First-principles data

Crystal; Space group; Method; Remark; Result
PbMg31Zn8O40; I4/m; DFT (r2SCAN); -; total magnetization per formula unit 0.00 μB
Hf₁₂N₁₃; P31m; DFT (r2SCAN); -; net moment 0.00 μB/formula unit
NaAs; P2₁/c; DFT (r2SCAN); -; total spin moment 0.00 μB/formula unit
NpRh₂Si₂; I4/mmm; DFT (r2SCAN); -; total magnetization per formula unit 0.00 μB
Cs₂KP; P6₃/mmc; r²SCAN+rVV10; -; magnetic moment 0.00 μB per formula unit
CoPd₇; Fm3̄m; r²SCAN+rVV10; -; total spin moment 4.54 μB/formula unit
PbCr₂Se₄; P2/m; r²SCAN+rVV10; -; magnetic moment per formula unit 6.00 μB
Cu₁₀Mn₂Sb₄S₁₃; I4̄2m; DFT (r2SCAN); -; net moment 0.00 μB/formula unit
ZrSn₂O₆; Pnnm; DFT (r2SCAN); -; total magnetic moment 0.00 μB/formula unit
Fe₁₃Ir₃; Amm2; DFT (r2SCAN); -; total magnetic moment 38.30 μB/formula unit
PbV2SnO7; Ima2; PBE+U; -; magnetic moment 0.00 μB per formula unit
MnCo₅Be₂; R3̄m; DFT (r2SCAN); -; magnetic moment 9.89 μB per formula unit
Sr2K2NiO2S2; I4/mmm; r²SCAN+rVV10; another spin order may be lower; total spin moment 1.85 μB per formula unit
RhOCl₂; Immm; r²SCAN+rVV10; the magnetic order is undecided; total spin moment 0.00 μB per formula unit
Sc4Bi3Te; Cmmm; DFT (r2SCAN); -; total magnetic moment 0.00 μB/formula unit
SrEuBr₄; P2/m; r²SCAN+rVV10; -; net magnetic moment 7.00 μB/formula unit